Simulation summary

compound  method  remark  result  lab value
In0.875Ga0.125P/In0.625Al0.375As grown on InP(110)  HSE06 + spin-orbit coupling  -  conduction-band edge of In0.625Al0.375As above that of In0.875Ga0.125P 0.110 eV; valence-band edge of In0.875Ga0.125P above that of In0.625Al0.375As -0.262 eV; calculated band gap of In0.875Ga0.125P 1.314 eV; calculated band gap of In0.625Al0.375As 1.162 eV  -
In0.8125Ga0.1875As/In0.0625Al0.3125Ga0.625As0.125Sb0.875 grown on InP(001)  HSE06 + spin-orbit coupling  -  conduction-band edge of In0.0625Al0.3125Ga0.625As0.125Sb0.875 above that of In0.8125Ga0.1875As 1.07 eV; valence-band edge of In0.8125Ga0.1875As above that of In0.0625Al0.3125Ga0.625As0.125Sb0.875 -0.559 eV; calculated band gap of In0.8125Ga0.1875As 0.421 eV; calculated band gap of In0.0625Al0.3125Ga0.625As0.125Sb0.875 0.933 eV  -
indium phosphide/In0.875Ga0.125As0.625P0.375 grown on InP(001)  HSE06 + spin-orbit coupling  -  conduction-band edge of In0.875Ga0.125As0.625P0.375 above that of InP -0.296 eV; valence-band edge of InP above that of In0.875Ga0.125As0.625P0.375 -0.359 eV; calculated band gap of InP 1.384 eV; calculated band gap of In0.875Ga0.125As0.625P0.375 0.729 eV  -
Zn0.9375Cd0.0625Se/ZnSe on GaAs(001)  HSE06 + spin-orbit coupling  -  conduction-band edge of ZnSe above that of Zn0.9375Cd0.0625Se 0.0704 eV; valence-band edge of Zn0.9375Cd0.0625Se above that of ZnSe 0.0176 eV; calculated band gap of Zn0.9375Cd0.0625Se 2.23 eV; calculated band gap of ZnSe 2.32 eV  -
Sr0.5Pb0.5Hf0.5Ge0.5O3/NaTa0.75Nb0.25O3 grown on SrTiO3(001)  a dielectric-dependent hybrid + spin-orbit coupling  this method failed a lab check: barrier for electrons  conduction-band edge of NaTa0.75Nb0.25O3 above that of Sr0.5Pb0.5Hf0.5Ge0.5O3 -1.149 eV  -
In0.1875Al0.8125As0.5P0.5/AlAs0.4375P0.5625 grown on AlAs0.5625P0.4375(001)  HSE06 + spin-orbit coupling  -  conduction-band edge of AlAs0.4375P0.5625 above that of In0.1875Al0.8125As0.5P0.5 -0.142 eV; valence-band edge of In0.1875Al0.8125As0.5P0.5 above that of AlAs0.4375P0.5625 0.180 eV; calculated band gap of In0.1875Al0.8125As0.5P0.5 1.984 eV; calculated band gap of AlAs0.4375P0.5625 2.022 eV  -
Zn0.625Cd0.375Te/Zn0.75Cd0.25Te grown on Zn0.75Cd0.25Te(001)  HSE06 + spin-orbit coupling  -  conduction-band edge of Zn0.75Cd0.25Te above that of Zn0.625Cd0.375Te 0.0743 eV; valence-band edge of Zn0.625Cd0.375Te above that of Zn0.75Cd0.25Te 0.0266 eV; calculated band gap of Zn0.625Cd0.375Te 1.62 eV; calculated band gap of Zn0.75Cd0.25Te 1.72 eV  -
LaAl0.75Lu0.25O3/lanthanum gallate grown on SrTiO3(001)  a dielectric-dependent hybrid + spin-orbit coupling  this method failed a lab check: barrier for electrons  conduction-band edge of LaGaO3 above that of LaAl0.75Lu0.25O3 -0.596 eV  -
germanium/silicon grown on Si0.03Ge0.97(110)  HSE06 + spin-orbit coupling  -  conduction-band edge of Si above that of Ge -0.443 eV; valence-band edge of Ge above that of Si 0.587 eV; calculated band gap of Ge 0.711 eV; calculated band gap of Si 0.855 eV  the interface of Si with Ge: conduction band offset 0.12 eV (Si's edge is the higher, 298 K, n-n heterojunction, Ge grown on cleaved Si, capacitance-voltage), valence band offset 0.4 eV (in size, polycrystalline Ge film on n-type and p-type Si)
GaAs0.5625P0.4375/In0.5625Ga0.4375P grown on GaAs(001)  HSE06 + spin-orbit coupling  -  conduction-band edge of In0.5625Ga0.4375P above that of GaAs0.5625P0.4375 -0.140 eV; valence-band edge of GaAs0.5625P0.4375 above that of In0.5625Ga0.4375P 0.303 eV; calculated band gap of GaAs0.5625P0.4375 1.67 eV; calculated band gap of In0.5625Ga0.4375P 1.84 eV  -
zinc telluride/CdS0.875Te0.125 grown on ZnTe(001)  HSE06 + spin-orbit coupling  -  conduction-band edge of CdS0.875Te0.125 above that of ZnTe -1.232 eV; valence-band edge of ZnTe above that of CdS0.875Te0.125 0.809 eV; calculated band gap of ZnTe 1.989 eV; calculated band gap of CdS0.875Te0.125 1.566 eV  -
gallium arsenide/In0.6875Ga0.3125P grown on AlAs(001)  HSE06 + spin-orbit coupling  -  conduction-band edge of In0.6875Ga0.3125P above that of GaAs 0.00305 eV; valence-band edge of GaAs above that of In0.6875Ga0.3125P 0.391 eV; calculated band gap of GaAs 1.27 eV; calculated band gap of In0.6875Ga0.3125P 1.66 eV  -
In0.8125Ga0.1875P/In0.75Ga0.25As grown on InP(001)  HSE06 + spin-orbit coupling  -  conduction-band edge of In0.75Ga0.25As above that of In0.8125Ga0.1875P -0.484 eV; valence-band edge of In0.8125Ga0.1875P above that of In0.75Ga0.25As -0.436 eV; calculated band gap of In0.8125Ga0.1875P 1.368 eV; calculated band gap of In0.75Ga0.25As 0.448 eV  -
In0.125Al0.875N/gallium nitride grown on In0.125Al0.875N(10−10)  HSE06 + spin-orbit coupling  -  conduction-band edge of GaN above that of In0.125Al0.875N -0.469 eV; calculated band gap of In0.125Al0.875N 4.41 eV; calculated band gap of GaN 3.36 eV  -
In0.3125Al0.6875As0.125P0.875/aluminum arsenide grown on GaAs(001)  HSE06 + spin-orbit coupling  -  conduction-band edge of AlAs above that of In0.3125Al0.6875As0.125P0.875 0.101 eV; valence-band edge of In0.3125Al0.6875As0.125P0.875 above that of AlAs -0.191 eV; calculated band gap of In0.3125Al0.6875As0.125P0.875 2.061 eV; calculated band gap of AlAs 1.971 eV  -
Al0.5625Ga0.4375As/In0.1875Al0.625Ga0.1875P grown on GaAs(110)  HSE06 + spin-orbit coupling  -  conduction-band edge of In0.1875Al0.625Ga0.1875P above that of Al0.5625Ga0.4375As -0.249 eV; valence-band edge of Al0.5625Ga0.4375As above that of In0.1875Al0.625Ga0.1875P 0.428 eV; calculated band gap of Al0.5625Ga0.4375As 1.943 eV; calculated band gap of In0.1875Al0.625Ga0.1875P 2.122 eV  -